Task: estimate the r2SCAN, harmonic, at constant volume result for DyCu2BS4 in P3121 (element: Dy).
Answer: harmonic vibrational heat capacity at 298 K calculated with r2SCAN 168.8 J/(mol K)